Calculated properties

monoclinic PaCrSr2S6 (space group #14) / r²SCAN / highest phonon frequency 394 cm-1 / mean phonon frequency 186 cm-1 / Debye temperature of the mean phonon frequency 357 K / widest phonon gap 38 cm-1 / zero point energy 34.6 meV/atom / isochoric specific heat at 298 K 0.354 J/(g K)